Computed values

Y2GeSe (R-3m) / r2SCAN+rVV10 / volume: 24.8 Å³/atom
o-Ni4B3 / SCAN / electronic density of states near the Fermi level (within about 0.4 eV): 0.327 states/eV per atom
Rb3TaCl2F6 (C2/m) / r2SCAN shifted to the HSE06 gap / direct absorption edge (α = 1 μm⁻¹): 5.18 eV / computed absorption onset relative to the band gap: 0.21 eV / direct absorption edge (α = 10 μm⁻¹): 8.07 eV / direct absorption coefficient at 589 nm: 0.00 per μm / ideal solar cell efficiency for a 0.5 μm thick absorber with direct absorption only: 0.0 %
La3Ni (Pnma) / r2SCAN (remark: without LO-TO splitting) / top zone-centre optical mode: 134 1/cm
Rb2PmTbO4 (P2/m) / r2SCAN shifted to the HSE06 gap / refractive index at 589 nm normal to the ab plane: 1.82 / real part of the refractive index for E ∥ b at 589 nm: 1.90 / refractive index n along [100] at λ = 589 nm: 1.90
PdSe2 (R-3m) / r2SCAN+rVV10 / 4d-projected local density of states at the Fermi level per eV per palladium atom: 0.14 / 4p-projected local density of states at the Fermi level per eV per selenium atom: 0.24
Ga2SbP (I-42d) / r2SCAN / ΔEf: -0.34 eV atom⁻¹
ScRh3Si7 (R-3c) / r2SCAN / Sc-site Vzz: 1.18 ×10²¹ V/m² / asymmetry parameter of the electric field gradient at Sc: 0.00 / magnitude of e²qQ/h at the Sc site: 6.30 MHz / Sc NQR frequency ν_NQR (highest line): 1.35 MHz / Rh-site Vzz: -5.39 ×10²¹ V/m² / asymmetry parameter of the electric field gradient at Rh: 0.34